Computed values

DFT (PBE) predicts that ReB2 (rhenium diboride) (Pmmn, No. 59) has a density of B p states at the Fermi level of 0.057 per eV per atom of any kind.